CeSnSe4 (Imm2) was studied in r²SCAN+rVV10, where its volume of the conventional unit cell (12 atoms) equals 337.2 Å³ and its volume per atom equals 28.10 Å³. Within revPBE, PrPt (Pnma) is found to have a volume of the conventional unit cell of 203.5 Å³, a number of atoms in the cell of 8 and a volume per atom of 25.44 Å³. ZnPb$_4$S$_2$Te$_3$ (R3m) was studied in GGA-PBEsol, where its volume of the conventional unit cell (hexagonal axes) equals 1083 Å³ and its number of formula units Z equals 3. SrCu$_7$Mn$_4$AlGe$_3$Se$_{16}$ (P1) was studied in HSE06, where its volume of the conventional unit cell equals 757.8 Å³, its number of formula units Z equals 1 and its volume per atom equals 23.68 Å³.